Calculated properties

| Compound | Symmetry | Functional | Remark | Result |
|---|---|---|---|---|
| ordered CuIn₀.₅Ga₀.₅S₂ | I4̄ | r2SCAN | - | refractive indices for light polarised (across c) 2.814; refractive indices for light polarised (along c) 2.799 |
| SrCuN | Pnma | r2SCAN | - | electron Frohlich coupling 0.517; electron polaron binding 18 meV; electron polaron mass 0.30 m_e; hole Frohlich coupling 1.44; hole polaron binding 52 meV; hole polaron mass 2.7 m_e |
| HgBe4STe4 | R3m | r2SCAN | - | lowest optical phonon at the zone centre (negative if imaginary) 21.43 cm⁻¹ |
| Ba₃Zn₂As₄ | C2/m | r²SCAN+rVV10 | - | colour CIELAB (L*) 69; colour CIELAB (a*) -3; colour CIELAB (b*) -2; colour CIELAB (C*) 3 |
| CaGa₅ | I4/mmm | r2SCAN | - | absorption of a small sphere in water (400 to 700 nm) 9.7 μm²/μm³; absorption of a small sphere in water (700 to 1350 nm) 3.9 μm²/μm³ |
| TaNb₂Au₂ | I4/mmm | r2SCAN | - | shear modulus 66.2 GPa; Young's modulus 178 GPa; Poisson ratio 0.35; density 14.3 g/cm³; hydrostatic bulk modulus 194 GPa; universal anisotropy index 0.53 |
| a-AlLaYOxNy (Al:La:Y = 86:8:6, O:N = 70:30) | - | r²SCAN+rVV10 | a learned potential made the glass; this method failed its lab check; its conductivities tend to be low | Allen-Feldman thermal conductivity (600 K) 1.40 W/(m K) |
| orthorhombic antiperovskite Ba₃SiO | - | r²SCAN and r²SCAN+rVV10 | - | highest polar longitudinal frequency 308 cm-1 |
| Ta₂Nb₃Mo₃ | Immm | r2SCAN | - | resistivity times mean free path along worst axis 10.5 ×10⁻¹⁶ Ω m² |
| Na₈As₂S | C2/m | r2SCAN | - | distance to the next valence band 0.14 eV |
| Er₂SeS₂ | Immm | Boltzmann equation in r²SCAN+rVV10 | - | share of the lattice thermal conductivity that is tunnelling between modes at 300 K by the Boltzmann equation in r2SCAN 1.23 %; ratio of the best direction's lattice thermal conductivity to the worst's at 300 K by the Boltzmann equation in r2SCAN 1.82; lattice thermal conductivity in its worst direction at 300 K by the Boltzmann equation in r2SCAN 4.59 W/(m K); mean width of the phonons, as a share of their frequency, at 300 K by the Boltzmann equation in r2SCAN 1.66 %; mean lattice thermal conductivity at 300 K by the Boltzmann equation in r2SCAN 6.84 W/(m K); mean lattice thermal conductivity in r2SCAN with dispersion forces at 300 K in grains of 20 nm 2.32 W/(m K) |
| Rb₂TcI₆ | Fm3̄m | r²SCAN+rVV10 shifted to the HSE06 gap | - | refractive index at long wavelengths 2.33; electronic permittivity 5.41; refractive index at 589 nm 3.03; onset of direct absorption at 1 per μm 2.05 eV; calculated onset above band gap 0.36 eV; onset of direct absorption at 10 per μm 2.29 eV |